Computed values

ordered Ba0.5Sr0.5InCl3 (space group R3)
functional: r2SCAN+rVV10
Ba-site V_zz: 6.86 ×10²¹ V/m²
EFG asymmetry parameter η at the Ba site: 0.00
Ba quadrupolar coupling magnitude: 39.1 MHz
position of the highest-frequency peak in the barium NQR spectrum: 19.6 MHz
Sr-site V_zz: 3.98 ×10²¹ V/m²
EFG asymmetry parameter η at the Sr site: 0.00

LiSiNO (space group R3m)
functional: PET-OMat-S (machine-learned potential)
single-crystal elastic constant C44: 51.64 GPa
Poisson's ratio (Voigt–Reuss–Hill average): 0.200
v_L (polycrystal): 9.277 km s⁻¹
S-wave velocity of the polycrystalline material: 5.683 km s⁻¹
Debye temperature derived from elastic moduli: 875.7 K